Formula	Space group	Theory	Result
TlAuO₂	#166	r²SCAN	dω/dP of the highest-frequency Γ-point mode 6.66 cm⁻¹ per GPa; −∂ln ω/∂ln V of the highest-frequency phonon at Γ 1.18; dω/dP of the highest Raman-active mode 6.66 cm⁻¹ per GPa; smallest zone-centre mode Grüneisen parameter γi (ω > 50 cm⁻¹) 0.40; hydrostatic bulk modulus 100 GPa; maximum zone-center phonon frequency without the nonanalytic correction 563 cm-1
Tm₁₅H₄O₁₅F₁₁	#156	r²SCAN	dω/dP of the highest-frequency Γ-point mode 26.28 cm⁻¹ per GPa; −∂ln ω/∂ln V of the highest-frequency phonon at Γ 3.08; frequency–pressure slope of the highest-lying Raman line 26.28 cm⁻¹ per GPa; smallest zone-centre mode Grüneisen parameter γi (ω > 50 cm⁻¹) 0.49; hydrostatic bulk modulus 132 GPa; maximum zone-center phonon frequency without the nonanalytic correction 1128 cm-1